DFT results

When HfVAs [Pnma] is calculated with r²SCAN, the N(EF) with SOC is 0.37 per eV per atom.